{"formula": "KAuS", "sg": "Cmcm", "xc": "WC", "volume of the unit cell (12 atoms) [Å³]": 317.0}
{"formula": "Hf2Pd3Si4", "sg": "P-3m1", "xc": "N12", "conventional cell volume (Z = 1) [Å³]": 155.7, "volume per atom [Å³]": 17.30}
{"formula": "HfTiGe2O8", "sg": "P-1", "xc": "SCAN", "volume of the conventional unit cell [Å³]": 124.3, "number of atoms in the cell": 12}
{"formula": "Ga5 In3 S3 Se5", "sg": "P3m1", "xc": "r2SCAN+D3(BJ)", "conventional cell volume [Å³]": 402.1, "number of formula units Z": 1}
{"formula": "O6 Pb2 Ti1 Zr1", "sg": "P4mm", "xc": "PBEsol", "cell volume [Å³]": 135.2, "number of atoms in the cell": 10}
{"formula": "Ga5 Gd3 O12", "sg": "Ia-3d", "xc": "r2SCAN+D3", "unit cell volume [Å³]": 1878, "number of formula units Z": 8, "volume per atom [Å³]": 11.74}
{"formula": "Ni2Co3RuSi4", "sg": "Fmm2", "xc": "SevenNet-0 (machine-learned potential)", "conventional cell volume (Z = 8) [Å³]": 978.2}
{"formula": "Ag1 Zn1 Zr1", "sg": "P63/mmc", "xc": "PBEsol", "conventional cell volume [Å³]": 102.5, "number of atoms in the cell": 6}
{"formula": "As1 La1 Ni1 O1", "sg": "P4/nmm", "xc": "r²SCAN", "volume of the unit cell [Å³]": 139.4, "number of formula units Z": 2}
{"formula": "CsTiVBr6", "sg": "C2", "xc": "r2SCAN+U+rVV10", "conventional cell volume (Z = 2) [Å³]": 640.6, "volume per atom [Å³]": 35.59}
{"formula": "SrMg2Au4Al", "sg": "R-3m", "xc": "r²SCAN", "unit cell volume (hexagonal axes, Z = 3) [Å³]": 496.6}
{"formula": "Ni3In2Bi5", "sg": "P-3m1", "xc": "r2SCAN+rVV10", "cell volume (Z = 6) [Å³]": 1529}